DFT results

1. GaSe (space group P21/c), (10-2) surface: r2SCAN+rVV10 specific surface energy 0.46 J/m^2
2. orthorhombic Hf3O (space group Cmmm, No. 65), (310)-oriented surface: r2SCAN specific surface energy 2.01 J/m^2
3. trigonal Pt2Ni3Sn4 (space group P3m1, No. 156), (11-20)-oriented surface, film 6.2 angstroms in thickness: PET-OMat-S (machine-learned potential) specific surface energy 1.00 J/m^2
4. tetragonal Li4BaPd2 (space group P42/mnm, No. 136), (201)-oriented surface: r2SCAN specific surface energy 0.64 J/m^2
5. orthorhombic Cd2ZnO3 (space group Imm2, No. 44), (100)-oriented surface, Cd2ZnO3 termination above Cd2ZnO3: r2SCAN specific surface energy 0.92 J/m^2
6. cubic Fe7Co (space group Im-3m, No. 229), (111)-oriented surface: r2SCAN specific surface energy 2.81 J/m^2
7. trigonal Cs2CeCl6 (space group P-3m1, No. 164), (01-11)-oriented surface, 2 Cl termination above Cl: r2SCAN+rVV10 specific surface energy 0.18 J/m^2
8. epsilon-Fe2N (space group P-31m), (0001) surface: r2SCAN specific surface energy 1.55 J/m^2
9. cubic ordered In0.875Al0.125Sb (space group F-43m, No. 216), (110)-oriented surface: r2SCAN+rVV10 specific surface energy 0.57 J/m^2
10. orthorhombic MnNi2 (space group Cmmm, No. 65), (100)-oriented surface: r2SCAN specific surface energy 2.11 J/m^2
11. rhombohedral Hf2ZrN2 (space group R3m, No. 160), (11-20)-oriented surface, film 11.2 angstroms in thickness: HSE12s (remark: doubtful: it includes the strain energy of another functional's geometry) specific surface energy 2.37 J/m^2
12. monoclinic Zn3Sb2O8 (space group C2/c, No. 15), (111)-oriented surface: r2SCAN specific surface energy 0.94 J/m^2
13. tetragonal TiVC (space group I-42d, No. 122), (110)-oriented surface, film 4.8 angstroms in thickness: PBEsol specific surface energy 3.13 J/m^2
14. Bi2Sb2TeSe5 (space group P21/m), (001) surface: r2SCAN+rVV10 specific surface energy 0.13 J/m^2
15. monoclinic Zr2CoP (space group P21/m, No. 11), (10-1)-oriented surface, 2 Zr termination above CoP: r2SCAN specific surface energy 1.56 J/m^2
16. monoclinic Ru3Co2Ni2 (space group Cm, No. 8), (010)-oriented surface, film 3.9 angstroms in thickness: HSE06 (remark: doubtful: it includes the strain energy of another functional's geometry) specific surface energy 2.09 J/m^2
17. orthorhombic Zr3FeN (space group Cmcm, No. 63), (110)-oriented surface, film 9.3 angstroms in thickness: HSE06 (remark: doubtful: it includes the strain energy of another functional's geometry) specific surface energy 2.22 J/m^2
18. orthorhombic TaRhSi (space group Pnma, No. 62), (001)-oriented surface: r2SCAN specific surface energy 2.81 J/m^2
19. tetragonal Ru2IrSi3 (space group P4/mmm, No. 123), (110)-oriented surface, film 8.3 angstroms in thickness: HSEsol (remark: doubtful: it includes the strain energy of another functional's geometry) specific surface energy 1.25 J/m^2
20. Y5Pd2Cu2 (space group I4/mmm), (001) surface: r2SCAN specific surface energy 0.83 J/m^2
21. triclinic Li8Al16Nb5V3N32 (space group P1, No. 1), (103)-oriented surface: r2SCAN (remark: may be polar) specific surface energy 1.97 J/m^2
22. hexagonal Ca5As3 (space group P63/mcm, No. 193), (0001)-oriented surface, half a layer of Ca termination above Ca3As3: r2SCAN+rVV10 specific surface energy 0.75 J/m^2
23. monoclinic SrSnGeO5 (space group C2/c, No. 15), (130)-oriented surface, 2 O termination above O: r2SCAN specific surface energy 1.37 J/m^2
24. Y4Ir2Pd (space group R-3m), (0001) surface, 15.6 Å film: PBEsol specific surface energy 1.00 J/m^2
25. C40 TaSi2, (11-20)-oriented surface, film 3.2 angstroms in thickness: r2SCAN+SOC (remark: doubtful: it includes the strain energy of another functional's geometry) specific surface energy 2.11 J/m^2
26. orthorhombic Ru4Si3 (space group Pnma, No. 62), (017)-oriented surface, Ru4Si3 termination above Ru4Si3: r2SCAN specific surface energy 2.11 J/m^2
27. tetragonal Ni2B (space group I4/mcm, No. 140), (101)-oriented surface, NSP calculation: r2SCAN specific surface energy 2.51 J/m^2
28. HfZrO (space group P21/c), (11-1) surface: r2SCAN specific surface energy 2.11 J/m^2
29. orthorhombic CrB, (111)-oriented surface, NSP calculation: r2SCAN specific surface energy 2.90 J/m^2
30. tetragonal Ti2CoNi (space group P4/mmm, No. 123), (103)-oriented surface: r2SCAN specific surface energy 2.23 J/m^2
31. tetragonal Hf4GaSi (space group P4/mcc, No. 124), (001)-oriented surface: r2SCAN specific surface energy 2.20 J/m^2
32. orthorhombic ordered Ta0.75Nb0.25P (space group Imm2, No. 44), (100)-oriented surface, film 6.6 angstroms in thickness: HSE06 (remark: doubtful: it includes the strain energy of another functional's geometry) specific surface energy 2.71 J/m^2